First-principles data

PBEsol gives NiCu2Al4 [Cmmm, orthorhombic] (in the IrCu2Al4 lattice) a Θ_D (elastic) of 506.8 K.
r²SCAN predicts that Ba2MgSn [Fm-3m] has an E_f of -0.46 eV atom⁻¹.
In the lab, LiInS2 (Pna21) shows a density of 3.54 g/cm³ (orthorhombic). r²SCAN+rVV10 gives LiInS2 [Pna21, orthorhombic] a crystallographic density D_x of 3.42 g/cm^3, a decomposition energy (negative if stable) of -47 meV per atom and a cohesive energy of 3.73 eV atom⁻¹.
MACE-MPA-0 (machine-learned potential) predicts that LaPtBiO [P4/nmm, tetragonal] (remark: doubtful: it relaxed to a cell whose proportions differ from the given one's by over 8%) has a bulk modulus K of 45 GPa.
r²SCAN predicts that MgCdGe2P4 [I-4, tetragonal] (in the MgCdSi2P4 lattice) has a theoretical smallest valence-to-conduction band gap at the same k-point of 1.599 eV.
r²SCAN+U predicts that MgAlCrO4 [Imma] (at 300 K) has a phonon thermal conductivity along the a axis of 38 W/(m K), a κ_L along b of 44 W/(m K) and a lattice thermal conductivity κ_l in the c direction of 43 W/(m K).
r²SCAN predicts that MnTcO4 [P2/c, monoclinic] has a largest atom-resolved magnetic moment of 2.44 μ_B and a saturation magnetization of 0.00 T.
r²SCAN gives SrPtZnGe2 [I-4m2, tetragonal] a reflectance at 450 nm of 52 %, a reflectance at 550 nm of 43 %, a reflectance at 633 nm of 39 % and a reflectance at 650 nm of 38 %.
r²SCAN gives the TlCNS (010) surface [Pbcm, orthorhombic] (film 13.3 angstroms in thickness) a surface energy σ of 0.17 J/m².
r²SCAN+rVV10 predicts that RhPtBi6 [C2/m, monoclinic] has a Drude plasma frequency of 2.66 eV, an RMS Fermi velocity of 3.68 ×10⁵ m/s, a product of resistivity and mean free path of 28.5 ×10⁻¹⁶ Ω m², a minimum unscreened plasma frequency of 2.56 eV, a maximum plasma frequency of 2.72 eV and a resistivity × MFP along the best axis of 27.2 ×10⁻¹⁶ Ω m².
r²SCAN+rVV10 gives K4Au2IBr [P2/m, monoclinic] an E_f of -0.98 eV atom⁻¹.
r²SCAN+rVV10 with HSE06 band edges gives a Pt (111)/PrNbO4 (010) stack (remark: this method failed a lab check: a barrier's change between two metals on one substrate; 4f levels left out) a φ_Bn of 1.67 eV and a φ_Bp of 3.57 eV.
B3LYP predicts that 1T-CrTe2 [P-3m1] has a spin moment per Cr atom of 3.22 μ_B.
r²SCAN predicts that Nb12Sn3Ge [Pmmm, orthorhombic] has an E_f of -0.25 eV atom⁻¹.
Boltzmann equation in r²SCAN+rVV10 gives BeGa2GeN4 [Pc, monoclinic] a coherence fraction κ_C/(κ_P + κ_C) at 300 K from r2SCAN BTE calculations of 0.22 %, a highest-to-lowest directional ratio of lattice thermal conductivity κ_l at 300 K obtained by solving the BTE with r2SCAN force constants of 1.17, a κ_lat along the lowest-conductivity axis (T = 300 K, BTE, r²SCAN) of 64.13 W/(m K), a mean ratio of phonon line width to phonon frequency at 300 K (DFT-BTE, r2SCAN) of 0.26 % and an average κ_lat (r2SCAN+vdW, 300 K) of 71.1 W/(m K).
PBEsol predicts that Sc3RuRh2Ga3 [P-62m] has an E_f of -0.78 eV atom⁻¹.